Calculated properties

Mobile electrons in Bi2Ni4ZrHf2Sb2 (I-42m, tetragonal) was studied in r2SCAN + SOC (remark: The undoped crystal's own electrons and holes change the coefficient by 10 μV/K or more up to 10¹⁸ per cm³ at 600 K and up to 10¹⁹ at 900 K, and the second set's often at heavier doping and lower temperature too. Those values hang on the gap, and on giving electrons and holes the same relaxation time. HSE06 gives these bands a gap of 0.61 eV), where its highest power factor over relaxation time (300 K) equals 13 ×10¹⁰ W/(m K² s), its highest power factor over relaxation time (600 K) equals 43 ×10¹⁰ W/(m K² s) and its highest power factor over relaxation time (900 K) equals 74 ×10¹⁰ W/(m K² s).
Within r2SCAN+U, Mg5CuO6 (P4/mmm, tetragonal) is found to have a density of 4.17 g/cm³, an energy above competing phases of 36 meV/atom and a states at Fermi level of 0.05 per eV per atom.
Within BEEF-vdW, Al2Cu2NiPtTi2 (P-4m2, tetragonal) is found to have a volume of 14.0 Å³ per atom.
Within r2SCAN+rVV10, ZnBa2Si2S7 (C2/c, monoclinic) is found to have a bulk modulus of 44 GPa.
Ba2SrRuO6 (Fm-3m) was studied in MS-PBEl, where its net magnetic moment equals 0.20 μB per atom.
CoTa4Ge (P4/mcc, tetragonal) was studied in r2SCAN, where its absorption of a small sphere in water (400 to 700 nm) equals 9.9 μm²/μm³ and its absorption of a small sphere in water (700 to 1350 nm) equals 4.0 μm²/μm³.
P6/mmm ZrB2(11-20) on a F-43m GaP(100) substrate, fit 2 was studied in r2SCAN+rVV10 (remark: this method failed a lab check: work of separation), where its work of separation equals 2.56 J/m².
Al5Ag4CuSr2 (Amm2, orthorhombic) was studied in r2SCAN, where its interband ε2 (0.5 eV) equals 87, its interband ε2 (0.75 eV) equals 43, its interband ε2 (1 eV) equals 28, its interband ε2 (1.25 eV) equals 24, its interband ε2 (1.5 eV) equals 26 and its interband ε2 (2 eV) equals 24.